Within r²SCAN, BaTmNpO6 [P-31c] (remark: 4f levels left out) is found to have a distance to the convex hull of 88 meV atom⁻¹ and a calculated density of 6.76 g/cc.

A (10-11) slab of hexagonal antiperovskite Ba3SbN (outermost layer a half-occupied layer of N, subsurface 2 Ba, from the bulk band edges) was studied in HSE, where its surface electron affinity (EA) equals 1.1 eV.